DFT results

[optB88-vdW] orthorhombic germanium selenide: volume of the unit cell (8 atoms) = 195.0 Å³
[SevenNet-l3i5+D3(BJ) (machine-learned potential)] ScInN2 [Fd-3m]: volume of the unit cell = 770.2 Å³, number of formula units Z = 16
[HSE06 hybrid DFT] CuHf3V8O24 [P-1]: volume of the unit cell (Z = 1) = 483.5 Å³
[DFT (PBE)] NiV2S4 [C2/m]: volume of the unit cell (Z = 2) = 207.3 Å³